Calculated properties

Sc₂Ir₆C (Fm3̄m, #225) was studied in r²SCAN, where its volume equals 14.1 Å³/atom.

Within PBEsol, L12 Pt₃Sn (Pm3̄m, #221) (biaxial ε∥ = -0.5%, (111) plane) is found to have a density of states within about 0.2 eV of the Fermi level of 0.308 states/eV per atom, a mean Fermi velocity of 3.131 10⁵ m/s, an energy relative to the unstrained cell of 0.874 meV/atom and a mean in-plane stress, positive in tension of -1.758 GPa.

Within r²SCAN, SrSc₄ (I4/mmm, #139) is found to have a field gradient Vzz (Sr) of -6.89 ×10²¹ V/m², a field gradient's asymmetry (Sr) of 0.00, a quadrupole coupling size (Sr) of 50.8 MHz and a highest NQR line (Sr) of 8.47 MHz.

Within r²SCAN, NdGeSi (Imma, #74) is found to have a width of the hyperbolic range of photon energy of 0.00 eV, a chroma C* of 4, a lightness L* of 81, a redness a* of 1, a yellowness b* of 4 and a least plasma energy over polarisations of 4.01 eV.